- orthorhombic Sb2TeS5 in Cmcm: r2SCAN, with a whole hole X-ray absorption cross section at the first maximum of the sulfur K edge in the full-core-hole approximation 0.157 Mb, energy of the first absorption maximum at the sulfur K edge in the full-core-hole (FCH) approximation 2471.3 eV, S K-edge E_0 (first inflection, FCH) 2469.8 eV, S K-edge XANES main peak position with a full core hole 2471.3 eV